DFT results

Crystal  Symmetry  Functional  E_MAE [meV per magnetic atom]
tetragonal FeY2LaCa  P4/mmm  r2SCAN+SOC  0.17